{"formula": "C11H24Cl6Tl2Te2", "sg": "P-1, triclinic", "xc": "r2SCAN+D3(BJ)", "conventional cell volume [Å³]": 1221, "number of atoms in the cell": 90}
{"formula": "Li2CaI4", "sg": "C2/m", "xc": "PBEsol", "unit cell volume (Z = 2) [Å³]": 492.0}
{"formula": "W", "sg": "Im-3m, cubic", "xc": "r2SCAN", "unit cell volume [Å³]": 31.45, "number of atoms in the cell": 2}
{"formula": "UW4C4", "sg": "P4/m, tetragonal", "xc": "r2SCAN", "volume of the conventional unit cell [Å³]": 221.0, "number of atoms in the cell": 18}